Task: estimate the HSE06 result for orthorhombic BeCN$_{2}$ [Cmc2$_{1}$].
Answer: calculated band-gap energy 1.91 eV